V4SeS3 [Cmcm, no. 63] by r²SCAN → unit-cell volume 522.9 Å³, number of atoms in the cell 32
TaSn [I4/mmm, no. 139] by LDA → unit-cell volume (8 atoms) 172.7 Å³
TaWMo3Cu [R3m] by LDA → cell volume (hexagonal axes, Z = 3) 272.5 Å³, volume per atom 15.14 Å³
aluminum antimonide by r²SCAN → volume of the conventional unit cell 236.4 Å³, number of atoms in the cell 8
CsRb2NaF4 [Imm2] by PBE0 → unit-cell volume 356.2 Å³, number of formula units Z 2, volume per atom 22.26 Å³
YLuAl2O6 [P4/mmm] by SevenNet-l3i5 (machine-learned potential) → unit cell volume 101.1 Å³, number of atoms in the cell 10, volume per atom 10.11 Å³
KNa2CuO2 [I4mm] by r²SCAN → volume of the conventional unit cell 200.3 Å³, number of atoms in the cell 12
SrMg2InSn [I4mm, no. 107] by MS1 → cell volume (Z = 2) 281.1 Å³
BaAl4Se7 [Pc, no. 7] by r2SCAN+D3 → cell volume V (Z = 2) 626.9 Å³
LaAuZn2Al [Imm2, no. 44] by r2SCAN+D3(BJ) → volume of the unit cell 199.0 Å³, number of atoms in the cell 10
B2CSe [I-42d, no. 122] by SevenNet-l3i5 (machine-learned potential) → unit cell volume (Z = 4) 162.0 Å³, volume per atom 10.12 Å³
Sr2VN3 [C2/c, no. 15] by r2SCAN+rVV10 → cell volume (Z = 8) 760.8 Å³, volume per atom 15.85 Å³